Simulation summary

According to r²SCAN disordered spins, mean field, Ba2Mn2CuAlP4 (P-4m2) (transition: Curie) has a mean-field Curie temperature from disordered spins of 1654 K.
According to PBE disordered spins, mean field, MnH2 (I4/mmm) (transition: Curie) has a mean-field Curie temperature from disordered spins of 1265 K.
According to r²SCAN disordered spins, mean field, LaMn7O12 (Im-3) (transition: Curie) has a mean-field Curie temperature from disordered spins of 653 K.